## ordered ZrSn0.5Si1.5 in C2221, No. 20
DFT-r2SCAN results
volume of the conventional unit cell (24 atoms): 436.1 Å³

## NiMn2Si in I-4m2, No. 119
DFT-PBEsol results
remark: doubtful
unit-cell volume (8 atoms): 86.44 Å³

## AcPdTl in P-62m
DFT-r2SCAN results
unit-cell volume: 239.0 Å³
number of atoms in the cell: 9
volume per atom: 26.55 Å³

## Ba2Ge in Fm-3m, No. 225
DFT-PBE results
cell volume: 517.7 Å³
number of atoms in the cell: 12
volume per atom: 43.14 Å³

## Ti4GeB2N2 in P-6m2, No. 187
DFT-r2SCAN results
cell volume V (Z = 1): 95.58 Å³

## Pd2SrAs4 in I4/mmm, No. 139
MACE-MPA-0 (machine-learned potential) results
unit cell volume (Z = 2): 334.3 Å³

## Ag2Ga2Se3S in C2
r2SCAN+rVV10 results
conventional cell volume (16 atoms): 373.8 Å³
volume per atom: 23.36 Å³

## TbLiP4O12 in C2/c, No. 15
DFT-r2SCAN results
volume of the conventional unit cell (72 atoms): 886.3 Å³

## NiGaW2O8 in Pc
r2SCAN+U results
cell volume: 255.1 Å³
number of formula units Z: 2

## WV3Zr2 in R-3m, No. 166
DFT-HSE06 results
unit cell volume (hexagonal axes): 302.1 Å³
number of atoms in the cell: 18

## ReTaSe4 in P-6m2, No. 187
rev-vdW-DF2 results
volume of the unit cell: 126.5 Å³
number of atoms in the cell: 6

## Al2In3NP4 in R3m, No. 160
PET-OMAD-S (machine-learned potential) results
cell volume (hexagonal axes, Z = 3): 635.5 Å³
volume per atom: 21.18 Å³

## Pd2LaGe2 in I4/mmm, No. 139
DFT-PBEsol results
cell volume V: 189.5 Å³
number of formula units Z: 2

## GeF2 in Pnma
MACE-MPA-0 (machine-learned potential) results
conventional cell volume (12 atoms): 220.1 Å³

## B2 NiMn in Pm-3m, No. 221
DFT-r2SCAN results
cell volume V (2 atoms): 24.85 Å³

## TlNO2 in P3121, No. 152
DFT-r2SCAN results
volume of the unit cell (Z = 3): 195.6 Å³

## beta-GeTe
PET-OMAD-S (machine-learned potential) results
unit-cell volume: 205.2 Å³
number of formula units Z: 4
volume per atom: 25.65 Å³

## Cs2MnS2 in Ibam
DFT-r2SCAN results
unit cell volume: 658.2 Å³
number of formula units Z: 4

## Ge3Si2 in I41/amd
DFT-r2SCAN results
cell volume: 432.8 Å³
number of atoms in the cell: 20

## B20 RuGe in P213, No. 198
MACE-MPA-0 (machine-learned potential) results
unit-cell volume (Z = 4): 117.0 Å³

## Bi3AsSe6 in R3m
GFN1-xTB (tight binding) results
unit cell volume (hexagonal axes): 740.5 Å³
number of formula units Z: 3

## DyNbO4 in I41/a
DFT-r2SCAN results
volume of the unit cell (24 atoms): 295.4 Å³

## CuPt-ordered In0.5Al0.5P in R3m, No. 160
PET-MAD-S 1.6+D3(BJ) (machine-learned potential) results
unit cell volume (hexagonal axes): 272.4 Å³
number of atoms in the cell: 12

## Nb2AsP in Imm2
DFT (LDA) results
unit cell volume: 128.1 Å³
number of atoms in the cell: 8

## Ga4BAs5 in R3m, No. 160
DFT-r2SCAN results
unit-cell volume (hexagonal axes): 628.6 Å³
number of atoms in the cell: 30
volume per atom: 20.95 Å³

## La2Pt6SnSi in Pmmn
DFT-r2SCAN results
cell volume V: 417.2 Å³
number of atoms in the cell: 20

## wurtzite InAs
DFT-PBE results
volume of the unit cell (4 atoms): 118.5 Å³

## GeTeO5 in P21/c, No. 14
r2SCAN+rVV10 results
unit cell volume (28 atoms): 288.1 Å³
volume per atom: 10.29 Å³

## Be2Ge2P3Sb in C2, No. 5
DFT-PBEsol results
cell volume V: 303.1 Å³
number of formula units Z: 2
volume per atom: 18.94 Å³

## Ni2Pt3MnFe2 in Pmmm, No. 47
MACE-MPA-0 (machine-learned potential) results
volume of the unit cell: 108.0 Å³
number of atoms in the cell: 8

## TmNaO2 in R-3m, No. 166
DFT-r2SCAN results
conventional cell volume (hexagonal axes, 12 atoms): 157.8 Å³

## GaAl3As2BiSb in Cm, No. 8
DFT-PBEsol results
cell volume V: 422.4 Å³
number of formula units Z: 2